Calculated properties

tetragonal Ca$_4$AsSbO in I4mm by PBEsol → cell volume (14 atoms) 331.2 Å³, volume per atom 23.66 Å³
triclinic WNbZr$_2$C$_4$ in P$\bar{1}$ by PBEsol → cell volume 92.22 Å³, number of formula units Z 1, volume per atom 11.53 Å³
hexagonal La$_2$O in P6$_3$mc by HSE06 → cell volume 155.5 Å³, number of atoms in the cell 6, volume per atom 25.92 Å³
orthorhombic nickel germanide in Pnma by PET-OMat-S (machine-learned potential) → cell volume 109.1 Å³, number of formula units Z 4, volume per atom 13.64 Å³
rhombohedral Al$_2$HfSc$_4$ in R$\bar{3}$m by r2SCAN+SOC → cell volume (hexagonal axes) 449.4 Å³, number of atoms in the cell 21, volume per atom 21.40 Å³
Ti2GaC MAX phase in P63/mmc by r2SCAN → cell volume (8 atoms) 108.9 Å³
tetragonal RaTeI in P4bm by r2SCAN+rVV10 → cell volume (24 atoms) 1005 Å³
tetragonal ReTi$_2$B$_2$ in P4/mbm by r2SCAN → cell volume 111.2 Å³, number of formula units Z 2
cubic CdAgCsH$_4$ in F$\bar{4}$3m by r2SCAN → cell volume 608.7 Å³, number of formula units Z 4
hexagonal NiPdCo$_2$As$_2$ in P$\bar{6}$2m by PET-OMat-S (machine-learned potential) → cell volume (18 atoms) 236.8 Å³
Ba3Zn3(TeO6)(PO4)2 in P321 by HSE06 → cell volume (23 atoms) 333.3 Å³
orthorhombic Al$_5$PAs$_4$ in Imm2 by WC → cell volume 453.2 Å³, number of formula units Z 2
trigonal CrTiN$_2$ in P$\bar{3}$m1 by PET-OMat-S (machine-learned potential) → cell volume 110.5 Å³, number of formula units Z 3
cubic TaSn$_2$ScO$_6$ in Fm$\bar{3}$m by SevenNet-0 (machine-learned potential) → cell volume (Z = 4) 547.3 Å³
Cs5AgCl4 in I4/mmm by PBEsol+D3(BJ) → cell volume (20 atoms) 802.1 Å³
rhombohedral silicon phosphide (SiP) in R3m by r2SCAN+D3(BJ) → cell volume (hexagonal axes, Z = 6) 243.0 Å³